{"formula": "Hf3NbN3", "sg": "R3m", "xc": "r2SCAN meta-GGA", "unit cell volume (hexagonal axes, Z = 3) [Å³]": 272.9}
{"formula": "SiNbAlC", "sg": "P-3m1, #164", "xc": "PET-OMat-S (machine-learned potential)", "unit cell volume (8 atoms) [Å³]": 110.1, "volume per atom [Å³]": 13.77}